Calculated properties

At the r2SCAN+rVV10 level, monoclinic LaTaO4 (100) with a tetragonal SnO2 (100) overlayer shows a work of separation of 0.790 J/m², a shortest distance across of 2.36 Å and an interface dipole of 1.85 eV.
At the r2SCAN+rVV10 level, orthorhombic YGe3 (001) with a bcc Na (111) overlayer shows a work of separation of 1.10 J/m², a shortest distance across of 2.76 Å and a contact potential of -1.44 eV.
According to r2SCAN+rVV10, cubic HfO2 (111) with a hexagonal Li3P (0001) overlayer has a work of separation of 0.585 J/m², a shortest distance across of 2.03 Å and an interface dipole of -0.324 eV.
At the r2SCAN+rVV10 level, rhombohedral La4Ti3O12 (10-14) with a cubic NaCl (100) overlayer shows a work of separation of 0.536 J/m², a shortest distance across of 2.22 Å and an interface dipole of -0.586 eV.
At the r2SCAN+rVV10 level, tetragonal SnO2 (101) with a hexagonal Pd2Si (11-21) overlayer (remark: this method failed a lab check: work of separation) shows a work of separation of 2.08 J/m².
According to r2SCAN+rVV10, trigonal BaMg2P2 (10-11) with a tetragonal HfO2 (100) overlayer has a work of separation of 1.02 J/m², a shortest distance across of 1.96 Å and an interface dipole of 0.31 eV.
According to r2SCAN+rVV10, Ni (111) on a RuO2 (100) (rutile structure) substrate has a work of separation of 2.55 J/m², a work of adhesion (at most twice the metal's surface energy) of 2.55 J/m², a contact angle of 88 degrees and a spacing of 1.40 Å.
At the r2SCAN+rVV10 level, rhombohedral InSe (0001) with a rhombohedral SrZrN2 (10-14) overlayer shows a work of separation of 0.46 J/m² and a shortest distance across of 3.16 Å.
According to r2SCAN+rVV10, rhombohedral Al2O3 (01-12) with an orthorhombic AlGaN2 (010) [wurtzite (10-10)] overlayer has a work of separation of 1.26 J/m², a shortest distance across of 1.92 Å and an interface dipole of -0.0366 eV.
According to r2SCAN+rVV10, tetragonal Bi2O2Se (103) with a rhombohedral Bi2GeTe4 (0001) overlayer has a work of separation of 0.37 J/m², a shortest distance across of 3.27 Å and an interface dipole of -0.01 eV.
According to r2SCAN+rVV10, Ag(111) on Mo-ended MoC(0001) (tungsten carbide structure) has a work of separation of 2.77 J/m², a work of adhesion (at most twice the metal's surface energy) of 2.48 J/m², a contact angle of 0 degrees and a spacing of 2.51 Å.
According to r2SCAN+rVV10, monoclinic TiS3 (001) with a cubic ScAs (100) overlayer (remark: this method failed a lab check: work of separation) has a work of separation of 0.43 J/m².
At the r2SCAN+rVV10 level, P-4m2 AlInP2(100) [zincblende (110)] on Fm-3m SrSe(100) shows a work of separation of 0.42 J/m², a shortest distance across of 2.82 Å and an interface dipole of 1.38 eV.
At the r2SCAN+rVV10 level, bcc V (100) with an orthorhombic PdGe (011) overlayer, coincidence cell 2 shows a work of separation of 3.68 J/m², a shortest distance across of 2.45 Å and a contact potential of 0.764 eV.
According to r2SCAN+rVV10, I41/amd BaCu2O2(001) on Cmcm Sr2Ta2O7(010) has a work of separation of 0.979 J/m², a shortest distance across of 1.91 Å and an interface dipole of -0.168 eV.
According to r2SCAN+rVV10, hexagonal NbAu2 (11-20) with an orthorhombic Y3Ge4 (001) overlayer has a work of separation of 2.72 J/m², a shortest distance across of 2.59 Å and a contact potential of -2.19 eV.